YInO<sub>3</sub> (yttrium indium oxide) (R-3, no. 148) by r²SCAN => magnetic moment per atom 0.00 Bohr magnetons per atom
ScOs<sub>4</sub>Si<sub>2</sub> (P4<sub>2</sub>/mnm, no. 136) by r²SCAN => magnetic moment per atom 0.00 Bohr magnetons per atom
EuGa<sub>2</sub>O(BO<sub>3</sub>)<sub>2</sub> (C2, no. 5) by r²SCAN => magnetic moment per atom 0.58 Bohr magnetons per atom
LaYb2N3 (P4mm) by r²SCAN (remark: the magnetic order is undecided) => magnetic moment per atom 0.00 Bohr magnetons per atom
HfIrCoAl (F-43m) by optB86b-vdW => magnetic moment per atom 0.25 Bohr magnetons per atom
Ni<sub>2</sub>RuIr<sub>2</sub> (Immm, no. 71) by r²SCAN => magnetic moment per atom 0.27 Bohr magnetons per atom
Sr<sub>3</sub>Fe<sub>2</sub>O<sub>5</sub> (Cmmm, no. 65) by r2SCAN+U => magnetic moment per atom 0.00 Bohr magnetons per atom
Na<sub>2</sub>TlMnCl<sub>8</sub> (P-1, no. 2) by r2SCAN+U+rVV10 => magnetic moment per atom 0.33 Bohr magnetons per atom
Sr<sub>2</sub>Fe<sub>2</sub>MnCoSi<sub>4</sub> (C222, no. 21) by optPBE-vdW => magnetic moment per atom 0.17 Bohr magnetons per atom
TlBa2YCu2O7 (P4/mmm) by r²SCAN => magnetic moment per atom 0.00 Bohr magnetons per atom
Mg<sub>2</sub>Co<sub>2</sub>Ge (P4/mbm, no. 127) by r²SCAN => magnetic moment per atom 0.00 Bohr magnetons per atom
CuNiMnO<sub>4</sub> (P4<sub>1</sub>22, no. 91) by r2SCAN+U => magnetic moment per atom 0.57 Bohr magnetons per atom
enargite-type copper thiophosphate by r2SCAN+rVV10 => magnetic moment per atom 0.00 Bohr magnetons per atom
stannite-type CZTS by r2SCAN+rVV10 => magnetic moment per atom 0.00 Bohr magnetons per atom
Mg<sub>2</sub>O(OH)<sub>2</sub> (P-3m1, no. 164) by r2SCAN+rVV10 => magnetic moment per atom 0.00 Bohr magnetons per atom
CaBi<sub>2</sub>O<sub>4</sub> (C2/c, no. 15) by r2SCANh => magnetic moment per atom 0.00 Bohr magnetons per atom
MgMnCuPt (F-43m) by rMS-RPBEl (remark: not the ground state) => magnetic moment per atom 1.07 Bohr magnetons per atom
Co<sub>6</sub>Si<sub>2</sub>B (P-62m, no. 189) by r²SCAN => magnetic moment per atom 0.00 Bohr magnetons per atom
orthorhombic BeSiN2 (Pna21) by HSE => magnetic moment per atom 0.00 Bohr magnetons per atom
MnAu<sub>9</sub>Pt<sub>2</sub> (P4/mmm, no. 123) by GGA-PBEsol => magnetic moment per atom 0.38 Bohr magnetons per atom
BaSr2Ca2 (P4/mbm) by r²SCAN => magnetic moment per atom 0.14 Bohr magnetons per atom
Zr<sub>4</sub>V<sub>4</sub>Ni<sub>3</sub>Ru (Amm2, no. 38) by r²SCAN => magnetic moment per atom 0.26 Bohr magnetons per atom
NiPdPt2O6 (Cmmm) by r2SCAN+U => magnetic moment per atom 0.00 Bohr magnetons per atom
VNi<sub>4</sub>Pt (F-43m, no. 216) by r²SCAN => magnetic moment per atom 0.17 Bohr magnetons per atom
AgCuF<sub>6</sub> (P312, no. 149) by r²SCAN => magnetic moment per atom 0.00 Bohr magnetons per atom
CuFeIn<sub>2</sub>O<sub>5</sub> (P-6m2, no. 187) by r2SCAN+U => magnetic moment per atom 0.00 Bohr magnetons per atom
Au2O6RuSc (No. 7) by r²SCAN => magnetic moment per atom 0.00 Bohr magnetons per atom
Ni<sub>5</sub>GaSe<sub>8</sub> (F-43m, no. 216) by r²SCAN => magnetic moment per atom 0.21 Bohr magnetons per atom
K<sub>2</sub>CuF<sub>4</sub> (potassium tetrafluorocuprate(II)) (I4/mmm, no. 139) by r2SCAN+U => magnetic moment per atom 0.00 Bohr magnetons per atom
FeGeOSe (P2<sub>1</sub>2<sub>1</sub>2<sub>1</sub>, no. 19) by r²SCAN => magnetic moment per atom 0.00 Bohr magnetons per atom
CaCo<sub>4</sub>(TeO<sub>3</sub>)<sub>4</sub>Cl<sub>2</sub> (C2/c, no. 15) by r2SCAN+U+rVV10 => magnetic moment per atom 0.00 Bohr magnetons per atom
TlHgPuCl6 (P-31c) by r2SCAN+U => magnetic moment per atom 0.56 Bohr magnetons per atom